Computed values

DFT (r2SCAN) gives Mg$_{6}$Ag$_{10}$Zn (space group No. 162) a size of the Zn NMR quadrupolar coupling C$_{Q}$ of 9.01 MHz and a highest Zn NQR frequency of 2.70 MHz. r2SCAN+U+rVV10 gives GdBiCuO$_{4}$ (space group No. 107) a size of the Bi NMR quadrupolar coupling C$_{Q}$ of 113 MHz, a highest Bi NQR frequency of 18.9 MHz, a V$_{zz}$ at the Cu nucleus of -4.25 ×10²¹ V/m², a (V$_{xx}$ − V$_{yy}$)/V$_{zz}$ at the Cu site of 0.00, a size of the Cu NMR quadrupolar coupling C$_{Q}$ of 22.6 MHz and a highest Cu NQR frequency of 11.3 MHz. DFT (r2SCAN) predicts that Zr$_{6}$RuIn (space group No. 148) has a size of the Ru NMR quadrupolar coupling C$_{Q}$ of 8.04 MHz, a highest Ru NQR frequency of 2.41 MHz, a V$_{zz}$ at the In nucleus of -0.60 ×10²¹ V/m², a (V$_{xx}$ − V$_{yy}$)/V$_{zz}$ at the In site of 0.00, a size of the In NMR quadrupolar coupling C$_{Q}$ of 11.2 MHz and a highest In NQR frequency of 1.87 MHz. r2SCAN+rVV10 predicts that K$_{2}$LiTiAs$_{2}$ (space group No. 72) has a size of the Li NMR quadrupolar coupling C$_{Q}$ of 0.100 MHz, a highest Li NQR frequency of 0.058 MHz, a V$_{zz}$ at the Ti nucleus of -3.82 ×10²¹ V/m², a (V$_{xx}$ − V$_{yy}$)/V$_{zz}$ at the Ti site of 0.69, a size of the Ti NMR quadrupolar coupling C$_{Q}$ of 22.8 MHz and a highest Ti NQR frequency of 4.64 MHz.